Computed values

NaCaNbO4 (Cmcm)
functional: DFT-r2SCAN
4d-projected electron count per Nb site in the occupied bands: 2.7
occupied Nb 4d band center relative to the valence band maximum: -2.76 eV
2p-projected electron count per O site in the occupied bands: 5.0
occupied O 2p band center relative to the valence band maximum: -1.58 eV

yttrium gold germanide Y3Au2Ge4 (C2/m)
functional: DFT-r2SCAN
4p-projected electron count per Ge site in the occupied bands: 3.1
centroid of the occupied Ge 4p PDOS (EF = 0): -3.47 eV

Y2AgIn8 intermetallic (P4/mmm)
functional: DFT-r2SCAN
5p-projected electron count per In site in the occupied bands: 2.0
centroid of the occupied In 5p PDOS (EF = 0): -3.27 eV

C18H20Cl6N2Si2 (P-1)
functional: r2SCAN+rVV10
2p-projected electron count per C site in the occupied bands: 2.8
occupied C 2p band center relative to the valence band maximum: -5.19 eV
3p-projected electron count per Cl site in the occupied bands: 5.3
occupied Cl 3p band center relative to the valence band maximum: -4.43 eV

Ba2GaGe3 (Fmmm)
functional: DFT-r2SCAN
5p-projected electron count per Ba site in the occupied bands: 6.0
centroid of the occupied Ba 5p PDOS (EF = 0): -13.80 eV
4s-projected electron count per Ga site in the occupied bands: 1.2
centroid of the occupied Ga 4s PDOS (EF = 0): -7.07 eV
4p-projected electron count per Ga site in the occupied bands: 2.5
centroid of the occupied Ga 4p PDOS (EF = 0): -3.39 eV

Mg4Cu2Ga5 intermetallic (P2/m)
functional: DFT-r2SCAN
3d-projected electron count per Cu site in the occupied bands: 9.8
centroid of the occupied Cu 3d PDOS (EF = 0): -3.48 eV
4s-projected electron count per Ga site in the occupied bands: 1.3
centroid of the occupied Ga 4s PDOS (EF = 0): -6.23 eV
4p-projected electron count per Ga site in the occupied bands: 2.6
centroid of the occupied Ga 4p PDOS (EF = 0): -3.41 eV

K3Na3N2O8 (Pbcn)
functional: DFT-r2SCAN
3p-projected electron count per K site in the occupied bands: 6.0
occupied K 3p band center relative to the valence band maximum: -12.53 eV
2p-projected electron count per N site in the occupied bands: 1.6
occupied N 2p band center relative to the valence band maximum: -7.19 eV
2p-projected electron count per O site in the occupied bands: 4.8
occupied O 2p band center relative to the valence band maximum: -2.19 eV

potassium copper tin telluride KCuSnTe3 (P2_1/m)
functional: r2SCAN+rVV10
5p-projected electron count per Sn site in the occupied bands: 2.2
5s-projected electron count per Te site in the occupied bands: 1.8
centroid of the occupied Te 5s PDOS (EF = 0): -11.13 eV
5p-projected electron count per Te site in the occupied bands: 4.6
centroid of the occupied Te 5p PDOS (EF = 0): -2.51 eV